| formula | symmetry | theory | remark | result | observed |
|---|---|---|---|---|---|
| C19H12F4I2O2S | No. 2 | r2SCAN+rVV10 | - | hull distance 326 meV/atom; E_coh 4.96 eV per atom; crystal density 2.18 g/cm³; DFT+SOC formation energy -0.216 eV per atom | - |
| cubic perovskite O3SrV | - | r2SCAN+U | - | hull distance 12 meV/atom; crystal density 5.45 g/cm³ | - |
| Ba3Ca2SrTe6 | No. 12 | r2SCAN+rVV10 | - | hull distance 23 meV/atom; E_coh 4.36 eV per atom; crystal density 4.87 g/cm³; DFT+SOC formation energy -2.008 eV per atom | - |
| C12H15Cl2NO4 | P-1 | r2SCAN+rVV10 | - | hull distance 254 meV/atom; E_coh 4.62 eV per atom; crystal density 1.62 g/cm³ | - |
| BaS4TlU | No. 107 | r2SCAN+rVV10 | - | hull distance 59 meV/atom; E_coh 4.85 eV per atom; crystal density 5.61 g/cm³; DFT+SOC formation energy -1.572 eV per atom | - |
| CeSe2Br2 | C2/m | r2SCAN+rVV10 | - | hull distance 66 meV/atom; E_coh 4.03 eV per atom; crystal density 4.89 g/cm³ | - |
| Bi2DyNa3S6 | No. 12 | DFT-r2SCAN | 4f levels left out | hull distance 0.0 meV/atom; crystal density 4.96 g/cm³; DFT+SOC formation energy -1.250 eV per atom | - |
| BrCl5Rb2Sn | No. 107 | r2SCAN+rVV10 | - | hull distance 4 meV/atom; E_coh 3.22 eV per atom; crystal density 3.50 g/cm³; DFT+SOC formation energy -1.755 eV per atom | - |
| Cs5OSb | No. 71 | r2SCAN+rVV10 | - | hull distance 14 meV/atom; E_coh 2.19 eV per atom; crystal density 4.57 g/cm³; DFT+SOC formation energy -0.830 eV per atom | - |
| Ba2CaCuF14Fe2 | No. 15 | r2SCAN+U | - | hull distance 0.0 meV/atom; crystal density 4.60 g/cm³ | - |
| CeK2O4Y | No. 10 | r2SCAN+U | - | hull distance 12 meV/atom; crystal density 4.53 g/cm³ | - |
| Ga5P3Te2S | Pmm2 | DFT-r2SCAN | - | hull distance 46 meV/atom; E_coh 3.39 eV per atom; crystal density 4.66 g/cm³; DFT+SOC formation energy -0.488 eV per atom | - |
| Co3La4NiO12 | No. 2 | r2SCAN+U | - | hull distance 2 meV/atom; crystal density 7.10 g/cm³ | - |
| CsMnF4 | P4/n | r2SCAN+U | - | hull distance 0.0 meV/atom; crystal density 4.35 g/cm³ | - |
| C13H17ClN4O4 | No. 4 | r2SCAN+rVV10 | - | hull distance 243 meV/atom; E_coh 4.68 eV per atom; crystal density 1.60 g/cm³ | - |
| RbKHg2Cl6 | C2/c | r2SCAN+rVV10 | - | hull distance 59 meV/atom; E_coh 2.52 eV per atom; crystal density 4.07 g/cm³; DFT+SOC formation energy -1.404 eV per atom | - |
| C8H8N8O7 | No. 2 | r2SCAN+rVV10 | - | hull distance 524 meV/atom; E_coh 4.61 eV per atom; crystal density 1.82 g/cm³ | - |
| BiFeO3 | C2/c | r2SCAN+U | - | hull distance 14 meV/atom; crystal density 8.36 g/cm³; DFT+SOC formation energy -1.432 eV per atom | BiFeO3 (phase not stated): density 8.38 g/cm³ (ceramic, X-ray density, nominal composition, minor impurity phases present, X-ray diffraction) |
| Al2Ga2O9Sb2 | No. 55 | DFT-r2SCAN | - | hull distance 0.0 meV/atom; E_coh 5.18 eV per atom; crystal density 5.30 g/cm³; DFT+SOC formation energy -2.276 eV per atom | - |
| AsKSSe | No. 9 | r2SCAN+rVV10 | - | hull distance 7 meV/atom; E_coh 3.18 eV per atom; crystal density 3.21 g/cm³ | - |
| CsSc3F10 | Pmma | DFT-r2SCAN | - | hull distance 0.0 meV/atom; E_coh 5.66 eV per atom; crystal density 3.66 g/cm³ | - |
| H2LiO4P | No. 33 | DFT-r2SCAN | - | hull distance 0.0 meV/atom; E_coh 4.58 eV per atom; crystal density 2.12 g/cm³ | density 2.03 g/cm³ |
| Bi3LaMn4O12 | No. 6 | r2SCAN+U | - | hull distance 27 meV/atom; crystal density 7.99 g/cm³; DFT+SOC formation energy -1.931 eV per atom | - |
| CsSSeY | No. 164 | r2SCAN+rVV10 | - | hull distance 4 meV/atom; E_coh 4.83 eV per atom; crystal density 4.58 g/cm³ | - |
| Ba7MoNb4O20 | No. 156 | DFT-r2SCAN | - | hull distance 7 meV/atom; E_coh 6.31 eV per atom; crystal density 5.84 g/cm³ | - |
| SmBO3 | P-1 | DFT-r2SCAN | 4f levels left out | hull distance 10 meV/atom; crystal density 5.91 g/cm³ | - |
| Tl2MgMnBr6 | P21/c | r2SCAN+U+rVV10 | - | hull distance 35 meV/atom; crystal density 5.61 g/cm³; DFT+SOC formation energy -1.217 eV per atom | - |
| F6GeHg3Te2 | No. 12 | r2SCAN+rVV10 | - | hull distance 0.0 meV/atom; E_coh 3.10 eV per atom; crystal density 7.44 g/cm³; DFT+SOC formation energy -1.712 eV per atom | - |
| Tm2H4Se | R-3m | DFT-r2SCAN | 4f levels left out | hull distance 0.0 meV/atom; crystal density 8.46 g/cm³ | - |
| PoRb | No. 55 | r2SCAN+rVV10 | - | hull distance 0.0 meV/atom; E_coh 2.54 eV per atom; crystal density 6.00 g/cm³; DFT+SOC formation energy -0.844 eV per atom | - |
| AgCl6CrRb2 | No. 164 | r2SCAN+U+rVV10 | - | hull distance 16 meV/atom; crystal density 3.39 g/cm³ | - |
| Gd2MnCrO6 | P21/c | r2SCAN+U | - | hull distance 23 meV/atom; crystal density 7.54 g/cm³ | - |